Calculated properties

With DFT-r2SCAN, we obtain for TaVMo3 [Cmcm, orthorhombic] a Ta 5d PDOS at EF (states/eV/Ta atom) of 0.42, a V 3d PDOS at EF (states/eV/V atom) of 0.48 and a Mo 4d PDOS at EF (states/eV/Mo atom) of 0.42.